DFT results

Calculations on K3Mo4O13 [I4/mmm, No. 139] with r2SCAN yield a conventional cell volume of 516.4 Å³ and a number of formula units Z of 2.
Calculations on Sc5AlN6 [P4/mmm, No. 123] with r2SCAN yield a conventional cell volume (12 atoms) of 132.2 Å³ and a volume per atom of 11.02 Å³.
Calculations on B19 TiAu [Pmma] with HSEsol (remark: doubtful) yield a conventional cell volume (Z = 2) of 65.51 Å³.
With N12, we obtain for In3BN3P [P3m1, No. 156] a conventional cell volume of 116.3 Å³, a number of formula units Z of 1 and a volume per atom of 14.54 Å³.
With PET-OMAD-S (machine-learned potential), we obtain for Ti2RuAl3 [P3m1, No. 156] a conventional cell volume (Z = 1) of 93.25 Å³.
Calculations on Ca7HgO8 [Fm-3m, No. 225] with r2SCAN yield a conventional cell volume of 885.1 Å³, a number of atoms in the cell of 64 and a volume per atom of 13.83 Å³.
Calculations on GeIn2S2Te2 [Imm2, No. 44] with r2SCAN yield a conventional cell volume of 367.0 Å³ and a number of formula units Z of 2.
Calculations on TaCoPtAl5 [Pmm2, No. 25] with SOGGA11 yield a conventional cell volume (Z = 1) of 119.7 Å³ and a volume per atom of 14.96 Å³.
With PBE, we obtain for NaV2O4 [C2/m, No. 12] a conventional cell volume of 165.6 Å³ and a number of atoms in the cell of 14.
Calculations on Ag2NiAl3 [P4/mmm, No. 123] with HSE12s yield a conventional cell volume of 89.36 Å³, a number of formula units Z of 1 and a volume per atom of 14.89 Å³.
With PBEsol, we obtain for LaAg2SbO2Se2 [P4mm, No. 99] a conventional cell volume of 147.2 Å³ and a number of atoms in the cell of 8.
Calculations on Pt5Zn [Cmmm, No. 65] with r2SCAN yield a conventional cell volume of 179.3 Å³ and a number of atoms in the cell of 12.
With PBEsol, we obtain for CuNiO2 [Pmmm, No. 47] a conventional cell volume (12 atoms) of 121.1 Å³.
Calculations on CeAl4 [I4/mmm, No. 139] with SevenNet-l3i5 (machine-learned potential) yield a conventional cell volume (Z = 2) of 203.5 Å³.
With r2SCAN, we obtain for KCo2Se2 [I4/mmm, No. 139] a conventional cell volume (10 atoms) of 208.9 Å³.
Calculations on Na3LiCl4 [Pm-3m] with rev-vdW-DF2 yield a conventional cell volume of 171.0 Å³ and a number of atoms in the cell of 8.
Calculations on K2HfWO6 [Fm-3m] with HSE06 yield a conventional cell volume (40 atoms) of 515.8 Å³ and a volume per atom of 12.90 Å³.
With r2SCAN, we obtain for Rh4ZnGa2Bi [I4/mmm, No. 139] a conventional cell volume of 533.1 Å³ and a number of atoms in the cell of 32.
Calculations on ZrTaAlC [P63mc, No. 186] with PET-MAD-S 1.6 (machine-learned potential) yield a conventional cell volume (8 atoms) of 125.4 Å³.
Calculations on ScYAsSb [R3m] with MACE-MPA-0 (machine-learned potential) yield a conventional cell volume (hexagonal axes, Z = 3) of 301.2 Å³ and a volume per atom of 25.10 Å³.
Calculations on NaLa2TlTe4 [P2/m] with r2SCAN yield a conventional cell volume of 295.2 Å³, a number of atoms in the cell of 8 and a volume per atom of 36.90 Å³.
Calculations on Pd2Cu2Sn [C2/m, No. 12] with r2SCAN yield a conventional cell volume (10 atoms) of 147.5 Å³.
Calculations on C10H20N4O4S [P-1, No. 2] with r²SCAN+rVV10 yield a conventional cell volume of 654.4 Å³, a number of formula units Z of 2 and a volume per atom of 8.390 Å³.
Calculations on Cs2KZrOF5 [I4mm, No. 107] with PBEsol yield a conventional cell volume (Z = 2) of 396.1 Å³ and a volume per atom of 19.81 Å³.
With PBEsol, we obtain for SnGeTe2 [Cm, No. 8] a conventional cell volume of 228.4 Å³ and a number of formula units Z of 2.
Calculations on TaNb5Sn2 [P42/mcm, No. 132] with r2SCAN yield a conventional cell volume of 298.1 Å³ and a number of formula units Z of 2.
With r2SCAN, we obtain for RbCoMn2O4 [I-4, No. 82] a conventional cell volume of 217.1 Å³ and a number of formula units Z of 2.
Calculations on Cu6SeS3 [R3] with MACE-MPA-0 (machine-learned potential) yield a conventional cell volume (hexagonal axes) of 483.1 Å³ and a number of formula units Z of 3.
With r2SCAN, we obtain for La2Pd2Cu [C2/m, No. 12] a conventional cell volume of 466.4 Å³ and a number of formula units Z of 4.
With r2SCAN, we obtain for AgInGa4 [C2/m] a conventional cell volume (24 atoms) of 468.5 Å³.
Calculations on YNi2GeP [I4mm] with r2SCAN yield a conventional cell volume (Z = 2) of 148.7 Å³ and a volume per atom of 14.87 Å³.
Calculations on K2WO2F4 [C2/m] with optB88-vdW yield a conventional cell volume (18 atoms) of 273.9 Å³.